Simulation summary

Q: What does r2SCAN+rVV10 give for orthorhombic Si<sub>3</sub>As<sub>2</sub>Se<sub>3</sub> [Cmc2<sub>1</sub>]?
A: The cell volume is 2324 Å³, the number of atoms in the cell is 96 and the volume per atom is 24.21 Å³.

Q: What does DFT-PBE give for hexagonal Ti<sub>7</sub>Nb<sub>2</sub> [P-6m2]?
A: The cell volume is 156.3 Å³ and the number of formula units Z is 1.

Q: What does OFR2 give for rhombohedral InBNAs [R3m]?
A: The cell volume (hexagonal axes, Z = 3) is 178.9 Å³.

Task: estimate the DFT-r2SCAN result for orthorhombic CSi<sub>7</sub> [Pmm2].
Answer: cell volume (8 atoms) 138.4 Å³

Q: What does r2SCAN+SOC give for cubic LaZn<sub>5</sub> [F-43m]?
A: The cell volume is 442.4 Å³ and the number of atoms in the cell is 24.

Task: estimate the PET-OMat-S (machine-learned potential) result for pyroxene CaZnGe<sub>2</sub>O<sub>6</sub>.
Answer: cell volume 498.7 Å³ and number of formula units Z 4

Q: What does DFT-r2SCAN give for tetragonal AgAuS [P4<sub>1</sub>22]?
A: The cell volume is 303.2 Å³, the number of atoms in the cell is 12 and the volume per atom is 25.27 Å³.

Task: estimate the r2SCAN+rVV10 result for monoclinic TlRhO<sub>2</sub>(OH)<sub>2</sub> [Pc].
Answer: cell volume 170.6 Å³, number of formula units Z 2 and volume per atom 10.66 Å³

Q: What does DFT (LDA) give for rutile iron dioxide (remark: not the ground state; doubtful)?
A: The cell volume (Z = 2) is 49.81 Å³.

Q: What does DFT-r2SCAN give for rhombohedral CeScN<sub>2</sub> [R-3m]?
A: The cell volume (hexagonal axes, Z = 3) is 164.6 Å³.

Q: What does DFT-PBEsol give for tetragonal BaEu<sub>4</sub>Y [P4/mmm]?
A: The cell volume (6 atoms) is 233.2 Å³.

Q: What does DFT-PBE give for orthorhombic gadolinium oxyhydride (GdHO) [Pnma]?
A: The cell volume is 159.6 Å³, the number of atoms in the cell is 12 and the volume per atom is 13.30 Å³.

Q: What does PET-OMat-S (machine-learned potential) give for trigonal CaMn<sub>2</sub>S<sub>3</sub> [P-3m1]?
A: The cell volume is 116.0 Å³ and the number of atoms in the cell is 6.

Q: What does r2SCAN+D3(BJ) give for trigonal Zr<sub>4</sub>S<sub>5</sub>Se<sub>2</sub>Te [P3m1]?
A: The cell volume (12 atoms) is 291.2 Å³.

Task: estimate the r2SCAN+SOC result for trigonal MgZn<sub>5</sub>Te<sub>6</sub> [P-31m].
Answer: cell volume (12 atoms) 290.8 Å³

Q: What does DFT-PBEsol give for rhombohedral NbGe<sub>2</sub>Sb [R3m]?
A: The cell volume (hexagonal axes) is 241.1 Å³ and the number of atoms in the cell is 12.

Task: estimate the r2SCAN+D3(BJ)-ATM result for monoclinic C<sub>6</sub>H<sub>3</sub>F<sub>3</sub> [C2/c].
Answer: cell volume 519.0 Å³ and number of formula units Z 4

Task: estimate the DFT-r2SCAN result for PbPuO4 [Pbcm, orthorhombic].
Answer: cell volume 356.2 Å³, number of formula units Z 4 and volume per atom 14.84 Å³

Q: What does DFT-HSE06 give for rhombohedral Li<sub>6</sub>MoO<sub>6</sub> [R-3]?
A: The cell volume (hexagonal axes, Z = 3) is 362.9 Å³ and the volume per atom is 9.304 Å³.

Q: What does DFT-r2SCAN give for trigonal HoErO<sub>2</sub>S [P3m1]?
A: The cell volume is 79.60 Å³ and the number of atoms in the cell is 5.

Task: estimate the r2SCAN+U result for rhombohedral MgIn<sub>2</sub>GeO<sub>6</sub> [R3].
Answer: cell volume (hexagonal axes) 330.0 Å³ and number of atoms in the cell 30

Q: What does MACE-MPA-0 (machine-learned potential) give for ZrPd2CoSi4 [Pm] (remark: doubtful: it relaxed to a cell whose proportions differ from the given one's by over 8%)?
A: The cell volume is 118.2 Å³, the number of atoms in the cell is 8 and the volume per atom is 14.77 Å³.

Q: What does r2SCAN+rVV10 give for hexagonal boron nitride (BN) [P-6m2]?
A: The cell volume is 35.22 Å³, the number of atoms in the cell is 4 and the volume per atom is 8.806 Å³.

Task: estimate the DFT-PBE result for rhombohedral Zr<sub>5</sub>CN<sub>4</sub> [R-3m].
Answer: cell volume (hexagonal axes) 370.1 Å³ and number of formula units Z 3